Simulation summary

[r²SCANh] Sc8OsAu2 in C2/m: mass per unit volume = 6.75 g/cm3, energy above the convex hull of competing phases = -28 meV per atom
[MS2] PdIn2 in Fm-3m: cell volume per atom = 21.4 Å3/atom
[r2SCAN] RuAl12 in Im-3: DOS(EF) = 0.26 per eV per atom
[r2SCAN] Ag3Au8In2 in Cmmm: Au–Au nearest-neighbor distance = 2.75 angstrom, minimum Ag–Au interatomic distance = 2.83 angstrom, minimum Au–In interatomic distance = 2.83 angstrom
[PBEsol] AgRbK2Cl4 in P2/m (remark: doubtful): hole conductivity effective mass (directional harmonic mean) = 2.306 m0
[r2SCAN] ZnAuF3 in P-1: formation enthalpy = -1.82 eV/atom
[r2SCAN] ordered Rb0.5K0.5HgBr3 in R3: r2SCAN band gap before spin-orbit correction = 0.36 eV
[r²SCAN+U] Sr2NiFeO6 in Fm-3m (remark: metallic, and in good metals electrons carry most of the heat): K/G = 1.62, longitudinal wave velocity = 6.83 km s⁻¹, transverse speed of sound = 3.97 km s⁻¹, mean sound speed = 4.41 km s⁻¹, Debye temperature TD = 586 K, κ_min = 1.6 W m⁻¹ K⁻¹
[r2SCAN] TiN in Fm-3m, Zn migration by the vacancy mechanism, rock-salt, on Ti's site, paired with a vacancy of Ti: 3D migration energy barrier Em = 3.54 eV, energy at the top of the highest solute-atom jump = 0.99 eV
[r²SCAN+rVV10] RbMnPaSe4 in P21/m: magnitude of e²qQ/h at the Mn site = 23.4 MHz, max. NQR freq. (Mn) = 6.61 MHz
[r²SCAN + SOC] In2GeIBrCl2 in I4mm: spin-orbit-induced spin splitting in the valence band = 0.00 meV, VB spin-splitting coefficient α = 0.07 eV Å, conduction-band spin splitting = 0.00 meV
[r²SCAN+rVV10] CoSn3Te in P21: Co local moment = 0.08 Bohr magnetons
[r2SCAN] Ni4PdAlP in P4/mmm: spectral extent of optical hyperbolicity = 0.00 eV, mean interband ε″ (800–2500 nm) = 44
[r²SCAN, against HSE06's band edges] ZnTa2O6 in Pbcn, interstitial Si: depth of the deepest CTL from the closest band edge = 0.51 eV
[PBEsol] Ir5Ru in P4/mmm: cell volume per atom = 13.9 Å3/atom
[r²SCAN + SOC] Bi2O2Te (bismuth oxytelluride) in I4/mmm (remark: The undoped crystal's own electrons and holes change the coefficient by 10 μV/K or more up to 10²⁰ per cm³ at 300 K, up to 10²⁰ at 600 K and up to 10²⁰ at 900 K, and the second set's often at heavier doping and lower temperature too. Those values, of which some even have their sign reversed, hang on the overlap, and on giving electrons and holes the same relaxation time. r2SCAN can close a real gap. HSE06 gives these bands a gap of 0.05 eV): thermopower of the undoped material at 300 K assuming DOS-proportional scattering = -71 uV/K, thermopower of the undoped material at 600 K assuming DOS-proportional scattering = -59 uV/K, thermopower of the undoped material at 900 K assuming DOS-proportional scattering = -54 uV/K